Q: What does HSE06 hybrid DFT give for PX-phase lead titanate?
A: The magnetic moment per formula unit is 0.00 μB.

Task: estimate the RPBE result for MgZn2-type Os2Sc.
Answer: magnetic moment per formula unit 0.00 μB

Q: What does r2SCAN+U give for yttrium molybdate (C2/c)?
A: The magnetic moment per formula unit is 0.00 μB.

Task: estimate the WC result for CrFe5Al2 (I4/mmm).
Answer: magnetic moment per formula unit 3.99 μB